First-principles data

Task: estimate the DFT-r2SCAN result for rhombohedral La2Hf2Ta2N5 (R-3m).
Answer: conventional cell volume (hexagonal axes) 468.6 Å³ and number of atoms in the cell 33